DFT-r2SCAN gives the Gd-Ir-Ag compound Gd6IrAg2 (space group P-62m) a volume of the unit cell (Z = 1) of 243.6 Å³. DFT-PBE gives Sc3NiC4 (space group Immm) a volume of the unit cell of 179.4 Å³, a number of atoms in the cell of 16 and a volume per atom of 11.21 Å³. EAM (force field) gives Ti3Pd4 (space group I4/mmm) a volume of the unit cell of 231.1 Å³ and a number of atoms in the cell of 14. MACE-MPA-0 (machine-learned potential) gives Sc2S2Se (space group Immm) a volume of the unit cell (10 atoms) of 228.7 Å³. PET-MAD-S 1.6 (machine-learned potential) gives ordered Zr0.5Ti0.5O2 (space group P2/c) a volume of the unit cell (12 atoms) of 154.3 Å³. r2SCAN+rVV10 gives hexagonal cadmium(II) telluride a volume of the unit cell (4 atoms) of 138.6 Å³. PET-OMAD-S (machine-learned potential) predicts that Ga3AlSb4 (space group P-4m2) has a volume of the unit cell (8 atoms) of 229.4 Å³. MACE-MPA-0 (machine-learned potential) predicts that the tin lead silicide SnPbSi6 (space group R3m) has a volume of the unit cell (hexagonal axes) of 582.8 Å³ and a number of formula units Z of 3. GFN1-xTB (tight binding) predicts that NbWS4 (space group P-6m2) has a volume of the unit cell (Z = 1) of 100.7 Å³. DFT-r2SCAN predicts that the calcium scandium niobium nitride Ca4ScNb3N8 (space group R-3m) has a volume of the unit cell (hexagonal axes, 48 atoms) of 588.0 Å³ and a volume per atom of 12.25 Å³. DFT-r2SCAN gives the strontium lanthanum osmium oxide Sr2LaOsO6 (space group P21/c) a volume of the unit cell (20 atoms) of 295.8 Å³. DFT-r2SCAN predicts that anatase-type SnO2 (space group I41/amd) has a volume of the unit cell of 164.0 Å³, a number of formula units Z of 4 and a volume per atom of 13.67 Å³. DFT-PBEsol gives the actinium gallium fluoride AcGaF6 (space group R-3m) a volume of the unit cell (hexagonal axes) of 303.7 Å³ and a number of formula units Z of 3. DFT-r2SCAN gives Cs2KAu3Bi2 (space group P21/m) a volume of the unit cell (16 atoms) of 613.8 Å³. DFT-r2SCAN predicts that Mg2Si (dimagnesium silicide) (space group P-62m) has a volume of the unit cell (Z = 3) of 175.1 Å³. DFT (LDA) gives the barium copper oxide Ba2CuO3 (space group Immm) a volume of the unit cell of 194.5 Å³ and a number of formula units Z of 2.